Computed values

[LDA] RbLiO2 [P6_3/mmc]: lowest zone-center optical phonon frequency (negative if imaginary) = -136.6 1/cm, relative permittivity εr (electronic contribution, averaged over directions) = 3.104, directionally averaged long-wavelength refractive index = 1.762, ne − no = 0.198
[PBEsol] CuGaS2 (copper gallium sulfide) [P6_3/mmc]: lowest zone-center optical phonon frequency (negative if imaginary) = 22.38 1/cm
[PET-OMAD-S (machine-learned potential)] InBiO4 [P2/c], under biaxial strain of +3% in the (001) plane, other dimensions fixed: lowest zone-center optical phonon frequency (negative if imaginary) = 94.61 1/cm
[PET-OMat-S+D3(BJ) (machine-learned potential)] K3Ag3Sb2 [R-3m]: lowest zone-center optical phonon frequency (negative if imaginary) = 46.64 1/cm, directionally averaged lattice thermal conductivity κL at 300 K = 0.593 W/m-K, lattice thermal conductivity perpendicular to the c axis at 300 K = 0.612 W/m-K, c-axis lattice thermal conductivity at 300 K = 0.554 W/m-K, mean phonon thermal conductivity κph at 300 K, excluding phonon-isotope scattering = 0.594 W/m-K
[PBEsol] Hg3NCl3 [Pm]: lowest zone-center optical phonon frequency (negative if imaginary) = 16.46 1/cm
[r²SCAN+D3(BJ)] Sn2SSeTe2 [P3m1], +2% biaxial strain in the (0001) plane: lowest zone-center optical phonon frequency (negative if imaginary) = 25.47 1/cm
[r2SCAN] Ga3AlPAs3 [Amm2]: lowest zone-center optical phonon frequency (negative if imaginary) = 65.62 1/cm
[MACE-MPA-0 (machine-learned potential)] Al2TaC3 [P-3m1]: lowest zone-center optical phonon frequency (negative if imaginary) = 77.92 1/cm
[PBEsol] NiCuAg3 [Cm], 8 GPa: lowest zone-center optical phonon frequency (negative if imaginary) = 120.8 1/cm
[LDA] Hg3ZnSe4 [R3m]: lowest zone-center optical phonon frequency (negative if imaginary) = 19.85 1/cm
[HSE06] MgTiIrZn [F-43m]: lowest zone-center optical phonon frequency (negative if imaginary) = 107.4 1/cm
[MACE-MPA-0 (machine-learned potential)] ZrPd2Zn3 [P4mm]: lowest zone-center optical phonon frequency (negative if imaginary) = 73.47 1/cm
[MACE-MPA-0 (machine-learned potential)] Zr4AuCu [I422]: lowest zone-center optical phonon frequency (negative if imaginary) = 78.85 1/cm
[r2SCAN] Hf2CrIn [P4/mmm], uniaxial strain ∥ [100]: +2.4% (remark: doubtful: differences from other cells or methods may come from unequal k-meshes, smearings or other settings): lowest zone-center optical phonon frequency (negative if imaginary) = 82.46 1/cm
[r²SCAN+D3(BJ)] LaAlO3 (lanthanum aluminate) [P6_3/mmc]: lowest zone-center optical phonon frequency (negative if imaginary) = -51.94 1/cm, relative permittivity εr (electronic contribution, averaged over directions) = 3.766, directionally averaged long-wavelength refractive index = 1.941, ne − no = -0.049; vs experimental value: LaAlO3 (phase not stated): electronic permittivity = 4, refractive index = 4.98 (at 299792 nm, at 1 THz)
[PBEsol] Cs5F4Cl [C2/m], under +2.25% shear between [100] and [010]: lowest zone-center optical phonon frequency (negative if imaginary) = 31.23 1/cm, relative permittivity εr (electronic contribution, averaged over directions) = 2.463, directionally averaged long-wavelength refractive index = 1.570
[PBEsol] GePb2Si2C4Sn [P1], [001] axis strained by +1%, remaining dimensions unchanged: lowest zone-center optical phonon frequency (negative if imaginary) = 83.99 1/cm
[MACE-MPA-0 (machine-learned potential)] BaNi [P6_3/mmc], at the lattice parameters of BaPt: lowest zone-center optical phonon frequency (negative if imaginary) = -50.31 1/cm
[HSE06] L12 CrPt3 [Pm-3m], under biaxial strain of +2.25% in the (110) plane, other dimensions fixed: lowest zone-center optical phonon frequency (negative if imaginary) = 107.4 1/cm
[LDA] Au2CdI4 [P-42m]: lowest zone-center optical phonon frequency (negative if imaginary) = 15.49 1/cm
[PET-MAD-S 1.6 (machine-learned potential)] CuGa2AsSe2 [I-4m2]: lowest zone-center optical phonon frequency (negative if imaginary) = 61.81 1/cm, directionally averaged lattice thermal conductivity κL at 300 K = 8.327 W/m-K, lattice thermal conductivity perpendicular to the c axis at 300 K = 9.451 W/m-K, c-axis lattice thermal conductivity at 300 K = 6.079 W/m-K, mean phonon thermal conductivity κph at 300 K, excluding phonon-isotope scattering = 8.431 W/m-K
[rVV10] Al4S4TeSe [Cm], -3% equibiaxial strain in (100): lowest zone-center optical phonon frequency (negative if imaginary) = 37.57 1/cm
[r2SCAN] Ti2W2Ru [I4/mmm]: lowest zone-center optical phonon frequency (negative if imaginary) = 105.7 1/cm
[PBEsol] Cu2Ag3 [C2/m]: lowest zone-center optical phonon frequency (negative if imaginary) = 99.81 1/cm